{"compound": "ordered MgSe0.125Te0.875", "space_group": "Pmm2", "method": "r2SCAN", "electron effective mass m* [m0]": 0.23}
{"compound": "ordered Hg0.5Zn0.5SnP2", "space_group": "I-4", "method": "PBEsol", "remark": "doubtful: the gap is so narrow that the bands may be inverted", "electron effective mass m* [m0]": 0.02}
{"compound": "C13H17N3O", "space_group": "Cc", "method": "r2SCAN+rVV10", "electron effective mass m* [m0]": 2.30}
{"compound": "Cu2SrGeSe4", "space_group": "Ama2", "method": "r2SCAN", "electron effective mass m* [m0]": 0.59}
{"compound": "NbLuO4", "space_group": "Pban", "method": "BLYP+U", "electron effective mass m* [m0]": 3.53}
{"compound": "Ga6CuSb7Te8Cl24", "space_group": "P-1", "method": "r2SCAN+rVV10", "electron effective mass m* [m0]": 3.80}
{"compound": "Y2MgSiN4", "space_group": "I-42m", "method": "mBJ", "electron effective mass m* [m0]": 0.38}
{"compound": "C18H12As4", "space_group": "P-1", "method": "rVV10", "remark": "doubtful: the cells may differ in a second way, such as a distortion that only some of them made, so their differences needn't come from the stated change", "electron effective mass m* [m0]": 0.76}
{"compound": "SrSn3Ti4O12", "space_group": "Amm2", "system": "-0.5% uniaxial strain along [010]", "method": "PBEsol", "remark": "doubtful", "electron effective mass m* [m0]": 1.14}
{"compound": "NaLiHgSe2", "space_group": "C2/m", "method": "r2SCAN+rVV10", "electron effective mass m* [m0]": 0.16}
{"compound": "ordered SrZr0.75Hf0.25O3", "space_group": "P4/mmm", "system": "external pressure of 2 GPa", "method": "r2SCAN", "electron effective mass m* [m0]": 0.52}
{"compound": "ordered Ba1.5Ca1.5SrTa2O9", "space_group": "P-6", "method": "PBEsol", "electron effective mass m* [m0]": 1.81}
{"compound": "CsMnN3O6", "space_group": "R3", "method": "r2SCAN+U", "electron effective mass m* [m0]": 15.00}
{"compound": "AgAuCl6", "space_group": "P312", "method": "r2SCAN", "remark": "doubtful: the gap is so narrow that the bands may be inverted", "electron effective mass m* [m0]": 1.07}
{"compound": "InBiS3", "space_group": "R3m", "method": "WC", "electron effective mass m* [m0]": 0.25}
{"compound": "ThCs2Se3", "space_group": "C2/m", "method": "r2SCAN+rVV10", "electron effective mass m* [m0]": 1.10}